Calculated properties

formula, space group, method, D(EF) with spin-orbit interaction [per eV per atom]
Li4PaHf3S8, R-3m, r2SCAN, 0.30